DFT results

Free carriers (electrons) in CsCeCuS3 in #63 was studied in r²SCAN+SOC (remark: The undoped crystal's own electrons and holes change the coefficient by 10 μV/K or more up to 10¹⁹ per cm³ at 600 K and up to 10²⁰ at 900 K, and the second set's often at heavier doping and lower temperature too. Those values, of which some even have their sign reversed, hang on the gap, and on giving electrons and holes the same relaxation time. r2SCAN usually makes a gap too narrow; The electrons are so heavy that they may hop rather than move in bands, which the calculation assumes), where its highest power factor over relaxation time (300 K) equals 3.5 ×10¹⁰ W/(m K² s) and its highest power factor over relaxation time (600 K) equals 4.0 ×10¹⁰ W/(m K² s). Within r²SCAN+SOC, valence-band holes in double perovskite Cs2NaLaCl6 is found to have a highest power factor over relaxation time (300 K) of 27 ×10¹⁰ W/(m K² s), a highest power factor over relaxation time (600 K) of 38 ×10¹⁰ W/(m K² s) and a highest power factor over relaxation time (900 K) of 40 ×10¹⁰ W/(m K² s).